1. Au4Ag (space group #12): PET-OMAD-S (machine-learned potential) cell volume V 168.8 Å³, number of atoms in the cell 10
2. stannite CCoTS: r²SCAN cell volume V 310.2 Å³, number of formula units Z 2
3. LaRhGe3 (space group #107): GGA-PBEsol cell volume V (10 atoms) 193.9 Å³
4. NaMgBiI6 (space group #149): SevenNet-l3i5+D3(BJ) (machine-learned potential) cell volume V 341.7 Å³, number of formula units Z 1
5. EuMgPBr (space group #186): r2SCAN+rVV10 cell volume V 216.7 Å³, number of formula units Z 2
6. Mg2Sn2GeO8 (space group C2/m): TPSS cell volume V (26 atoms) 330.9 Å³
7. CuPt-ordered AlGaAs2 (space group R3m): CHGNet 0.3.0 (machine-learned potential) cell volume V (hexagonal axes) 283.7 Å³, number of formula units Z 3
8. CdZn3S4 (space group #160): HSE cell volume V (hexagonal axes) 510.9 Å³, number of formula units Z 3
9. Zr2Ru3PtSi2Ge (space group Amm2): HSEsol cell volume V 268.9 Å³, number of atoms in the cell 18
10. K2PtP2 (space group #63): r²SCAN cell volume V (Z = 4) 545.4 Å³
11. AgNb2Te4 (space group #12): GGA-PBEsol cell volume V (14 atoms) 339.8 Å³
12. tantalum arsenide (space group #109): TM cell volume V (Z = 4) 136.7 Å³
13. AgY4Ga3 (space group #123): r²SCAN cell volume V (Z = 1) 184.6 Å³
14. YAuGe (space group #186): GGA-PBE cell volume V (Z = 2) 127.3 Å³
15. Pt2Cu7 (space group #162): r²SCAN cell volume V 112.8 Å³, number of atoms in the cell 9
16. NaInSe2 (space group #166): rSCAN cell volume V (hexagonal axes, 12 atoms) 288.2 Å³, volume per atom 24.02 Å³
17. KSr2Nb3O10 (space group Amm2): r²SCAN cell volume V (Z = 2) 447.4 Å³
18. BaCo3Pb6 (space group #63): GGA-PBE cell volume V (Z = 4) 989.2 Å³
19. Sr6CdZr(BO3)6 (space group #148): r²SCAN cell volume V (hexagonal axes, Z = 3) 1211 Å³
20. ordered Ge0.8125Sn0.1875 (space group #160): GGA-PBEsol cell volume V (hexagonal axes, 48 atoms) 1199 Å³
21. MoCoNi3 (space group #8): GGA-PBEsol cell volume V (Z = 2) 111.8 Å³
22. ZrMoN2 (space group P-6m2): r²SCAN cell volume V (Z = 1) 51.37 Å³, volume per atom 12.84 Å³
23. Al3PAs2 (space group #44): GGA-PBEsol cell volume V (Z = 2) 264.1 Å³
24. ordered Si0.375Ge0.625 (space group #215): r²SCAN cell volume V (8 atoms) 174.0 Å³
25. AlHf2O3 (space group P63/mmc): r²SCAN cell volume V (Z = 2) 153.2 Å³, volume per atom 12.77 Å³
26. In2SeS (space group #187): SevenNet-l3i5+D3(BJ) (machine-learned potential) cell volume V 224.8 Å³, number of formula units Z 2
27. TiAg (space group #74): EAM (force field) cell volume V 283.0 Å³, number of atoms in the cell 16
28. MgZnO2 (space group Pmm2): PBEsol+U cell volume V (12 atoms) 143.1 Å³
29. Ba2V3O9 (space group #4): r2SCAN+U+rVV10 cell volume V 406.8 Å³, number of atoms in the cell 28
30. ordered SbAsTe0.5Se2.5 (space group #8): rVV10 cell volume V (20 atoms) 561.5 Å³
31. La4CuGa (space group #123): BEEF-vdW cell volume V 179.9 Å³, number of formula units Z 1
32. YRu2P2 (space group #139): r2SCAN-L cell volume V 157.0 Å³, number of atoms in the cell 10